First-principles data

| crystal | space group | theory | remark | result |
|---|---|---|---|---|
| Sc8SiSe4S3 | R-3m | r2SCAN | - | volume 19.4 Å³ per atom |
| Cs2YPuSe4 | P2/m | r2SCAN+rVV10 shifted to the HSE06 gap | - | refractive index at 589 nm (nearly perpendicular to the ab plane) 2.30; refractive index at 589 nm (at 4° from a) 2.55; refractive index at 589 nm (along b) 2.57 |
| Ca3Ti2O7 | Imm2 | r2SCAN | without LO-TO splitting | top optical phonon 746 cm⁻¹ |
| ZrPdZnIn | F-43m | r2SCAN | - | elastic constant (C11) 147 GPa; elastic constant (C12) 119 GPa; elastic constant (C44) 66.1 GPa |